Computed values

L12 Pd₃Ti by MACE-MPA-0 (machine-learned potential) → volume of the conventional unit cell (4 atoms) 60.50 Å³, volume per atom 15.13 Å³
SiTe₂ [P2₁/c] by HSE06+D3 → volume of the conventional unit cell 416.2 Å³, number of atoms in the cell 12